First-principles data

DFT (PBEsol) run on ThSi2-type Si2Y finished: ratio of the highest to the lowest resistivity by direction = 1.51, phonon-limited resistivity at 300 K along the best direction = 19.67 μΩ cm, resistivity at 300 K of a square wire 8 nm wide = 28.8 μΩ cm, Drude lifetime of the electrons at 300 K = 6.3 fs, plasma energy in PBEsol = 5.51 eV, phonon-limited resistivity at 77 K by Ziman's formula = 4.01 μΩ cm
DFT (PBEsol) run on Hf3TaC4 in R-3m finished: ratio of the highest to the lowest resistivity by direction = 1.07, phonon-limited resistivity at 300 K along the best direction = 18.14 μΩ cm, resistivity at 300 K of a square wire 8 nm wide = 39.7 μΩ cm
DFT (PBEsol) run on NbPt2 in Immm finished: ratio of the highest to the lowest resistivity by direction = 4.54, phonon-limited resistivity at 300 K along the best direction = 6.58 μΩ cm, resistivity at 300 K of a square wire 8 nm wide = 10.8 μΩ cm
DFT (PBEsol) run on AgOsSc2 in Fm-3m finished: ratio of the highest to the lowest resistivity by direction = 1.00, phonon-limited resistivity at 300 K along the best direction = 8.94 μΩ cm, resistivity at 300 K of a square wire 8 nm wide = 16.0 μΩ cm, Drude lifetime of the electrons at 300 K = 19.8 fs, plasma energy in PBEsol = 5.26 eV, phonon-limited resistivity at 77 K by Ziman's formula = 1.33 μΩ cm